crystal  symmetry  case  functional  remark  result
C14H20Se4  P21/c  -  r2SCAN + SOC  -  r2SCAN band gap with spin-orbit coupling 3.32 eV
La4SiBiN  No. 63  -  r2SCAN+rVV10  -  magnetic moment at the Si site -0.03 μB
AsS2  No. 4  H in an interstitial position (H_{i})  r2SCAN+rVV10 with HSE06 band edges  further charges may be stable  zero-phonon transition energy for hole capture by the q = -1 defect 1.33 eV; relaxation energy for hole capture in charge state -1 0.82 eV; emission peak energy for radiative hole capture in charge state -1 0.51 eV; FWHM at 300 K of the luminescence from hole capture by a centre of charge -1 0.49 eV
Ba2ZnSnS5  Cmc21  at 300 K  r2SCAN+rVV10  -  median group velocity of heat-carrying phonons along the direction of highest thermal conductivity 1.5 km/s; median heat-carrier lifetime in the most thermally conductive direction 8.3 ps
V2ErNa3O8  No. 14  -  DFT (r2SCAN)  -  mean atoms-in-molecules (AIM) basin volume for Na 8.7 Å³; mean atoms-in-molecules (AIM) basin volume for Er 12.8 Å³; mean atoms-in-molecules (AIM) basin volume for V 7.5 Å³; mean atoms-in-molecules (AIM) basin volume for O 16.9 Å³
AgPt3Pd4  No. 12  -  DFT (r2SCAN)  -  mean atoms-in-molecules (AIM) basin volume for Pd 14.5 Å³; mean atoms-in-molecules (AIM) basin volume for Pt 16.7 Å³; mean atoms-in-molecules (AIM) basin volume for Ag 14.4 Å³
Co3Zn2O8  No. 186  -  r2SCAN+U  -  density of states effective mass for electrons 19 m0; conduction band effective density of states N_c at 300 K 2.1e+21 per cm³; energy separation to the next conduction band of the same spin 0.00 eV; m_h 9.6 m0; density of states effective mass of holes 9.8 m0; N_v at 300 K 7.7e+20 per cm³
AlZnPtRu  No. 216  (110)-oriented surface, 17.0 Å slab  TM  doubtful  density of states within about 0.2 eV of the Fermi energy 0.485 states/eV per atom
Y5Rh2Cu  I4/mcm  -  DFT (r2SCAN)  -  Y 4d PDOS at E_F (states/eV/Y atom) 0.72; Rh 4d PDOS at E_F (states/eV/Rh atom) 0.20; Cu 3d PDOS at E_F (states/eV/Cu atom) 0.071
CuRuY3  No. 59  -  DFT (r2SCAN)  -  principal EFG component V_zz at the Ru site 6.18 ×10²¹ V/m²; η_Q(Ru) 0.15; Ru NQCC (absolute value) 68.7 MHz; highest-frequency Ru NQR line 20.5 MHz; principal EFG component V_zz at the Cu site 3.94 ×10²¹ V/m²; η_Q(Cu) 0.10
Sn5La8Te  No. 82  -  DFT (r2SCAN)  -  bandgap calculated with spin–orbit coupling (SOC) 0.00 eV
Ti3HfN2  No. 38  (010)-oriented surface  the study of adsorption in HSE06+D4 (starting from r2SCAN's structures)  -  HSE06+D4 adsorption energy of oxygen -3.22 eV